Computed values

1. magnesium fluoroborate (C2/m): r2SCAN+rVV10 shifted to the HSE06 gap refractive index in the long-wavelength limit 1.34, high-frequency dielectric constant 1.80, optical constant n at 589 nm 1.35, static electronic birefringence 0.005, Δn(589 nm) 0.005, Abbe number Vd 170
2. Li2PbPaCl8 (P-1): r2SCAN+rVV10 shifted to the HSE06 gap refractive index in the long-wavelength limit 1.74, high-frequency dielectric constant 3.03, optical constant n at 589 nm 1.77, static electronic birefringence 0.068, Δn(589 nm) 0.074, Abbe number Vd 40